Formula; Space group; Functional; Result
TiIr2; C2/m, monoclinic; DFT (r2SCAN); "plasma frequency 4.38 eV; rms Fermi velocity 4.85 ×10⁵ m/s; resistivity times mean free path 13.5 ×10⁻¹⁶ Ω m²; lowest plasma frequency 3.67 eV; highest plasma frequency 4.82 eV; resistivity times mean free path along best axis 11.5 ×10⁻¹⁶ Ω m²"
Sr2Pd6AlSi; C2/m; DFT (r2SCAN); "plasma frequency 3.32 eV; rms Fermi velocity 5.09 ×10⁵ m/s; resistivity times mean free path 25.0 ×10⁻¹⁶ Ω m²; lowest plasma frequency 2.94 eV; highest plasma frequency 3.83 eV; resistivity times mean free path along best axis 19.5 ×10⁻¹⁶ Ω m²"
AuSb3S; P21/m; r2SCAN+rVV10; "plasma frequency 2.34 eV; rms Fermi velocity 5.59 ×10⁵ m/s; resistivity times mean free path 54.3 ×10⁻¹⁶ Ω m²; lowest plasma frequency 1.34 eV; highest plasma frequency 3.12 eV; resistivity times mean free path along best axis 32.3 ×10⁻¹⁶ Ω m²"
Y2Ni2Cu3; C2/m, monoclinic; DFT (r2SCAN); "plasma frequency 3.98 eV; rms Fermi velocity 4.37 ×10⁵ m/s; resistivity times mean free path 14.5 ×10⁻¹⁶ Ω m²; lowest plasma frequency 2.69 eV; highest plasma frequency 4.60 eV; resistivity times mean free path along best axis 11.1 ×10⁻¹⁶ Ω m²"
ordered Ta2.5Nb2.5W; C2/m, monoclinic; DFT (r2SCAN); "plasma frequency 5.33 eV; rms Fermi velocity 4.22 ×10⁵ m/s; resistivity times mean free path 7.96 ×10⁻¹⁶ Ω m²; lowest plasma frequency 4.89 eV; highest plasma frequency 5.57 eV; resistivity times mean free path along best axis 7.37 ×10⁻¹⁶ Ω m²"
YNbAl4; F-43m, cubic; DFT (r2SCAN); "plasma frequency 0.58 eV; rms Fermi velocity 2.29 ×10⁵ m/s; resistivity times mean free path 382 ×10⁻¹⁶ Ω m²"
YScRh2; Fm-3m, cubic; DFT (r2SCAN); "plasma frequency 4.80 eV; rms Fermi velocity 6.65 ×10⁵ m/s; resistivity times mean free path 14.7 ×10⁻¹⁶ Ω m²"
Y2MnCo2; Immm; DFT (r2SCAN); "plasma frequency 2.12 eV; rms Fermi velocity 2.55 ×10⁵ m/s; resistivity times mean free path 30.3 ×10⁻¹⁶ Ω m²; lowest plasma frequency 1.62 eV; highest plasma frequency 2.59 eV; resistivity times mean free path along best axis 21.4 ×10⁻¹⁶ Ω m²"
Y8MgC4; C2/m; DFT (r2SCAN); "plasma frequency 1.59 eV; rms Fermi velocity 2.11 ×10⁵ m/s; resistivity times mean free path 45.4 ×10⁻¹⁶ Ω m²; lowest plasma frequency 0.94 eV; highest plasma frequency 2.32 eV; resistivity times mean free path along best axis 23.3 ×10⁻¹⁶ Ω m²"
Sr2Pd3InSn4; P-4m2, tetragonal; DFT (r2SCAN); "plasma frequency 4.67 eV; rms Fermi velocity 7.06 ×10⁵ m/s; resistivity times mean free path 16.4 ×10⁻¹⁶ Ω m²; lowest plasma frequency 3.48 eV; highest plasma frequency 5.16 eV; resistivity times mean free path along best axis 13.6 ×10⁻¹⁶ Ω m²"
BaAgAu2Ga2; P-3m1; DFT (r2SCAN); "plasma frequency 4.98 eV; rms Fermi velocity 7.29 ×10⁵ m/s; resistivity times mean free path 16.6 ×10⁻¹⁶ Ω m²; lowest plasma frequency 1.14 eV; highest plasma frequency 6.05 eV; resistivity times mean free path along best axis 11.4 ×10⁻¹⁶ Ω m²"
Sr2PdPtN; P4/mmm, tetragonal; DFT (r2SCAN); "plasma frequency 3.98 eV; rms Fermi velocity 6.95 ×10⁵ m/s; resistivity times mean free path 22.3 ×10⁻¹⁶ Ω m²; lowest plasma frequency 1.72 eV; highest plasma frequency 6.46 eV; resistivity times mean free path along best axis 8.80 ×10⁻¹⁶ Ω m²"